Calculated properties

β-Ga2O3, complex of Ti incorporated on the Ga sublattice and a missing Ga atom by HSE06 -> E(+/0) - E_VBM 0.64 eV, E_CBM - E(+/0) 3.54 eV, E(0/2-) - E_VBM 1.69 eV, E_CBM - E(0/2-) 2.49 eV
FrCr5Se8 [C2/m] by r²SCAN -> ΔEf -0.95 eV atom⁻¹
B1 Ta1 V1 [Pnma] by r²SCAN -> ε2^inter(3 eV) 15, ε2^inter(5 eV) 12
Ga1 In6 Sr2 [P-3m1] by r²SCAN (remark: doubtful) -> density of states within about 0.2 eV of the Fermi energy 0.372 states/eV per atom